Within r2SCAN with independent particles and HSE06's gap, at 589 nm, Rb3Nb(O2)4 (space group I-42m) (gap: HSE06, wavelength: 589, thickness: 500) is found to have a refractive index at 589 nm, if that lies below the direct gap of 1.712 and a birefringence at 589 nm, if that lies below the direct gap of 0.070.